First-principles data

At the r2SCAN meta-GGA level, CsBiS2 (space group P21/c) shows a net moment per formula unit of 0.00 μB.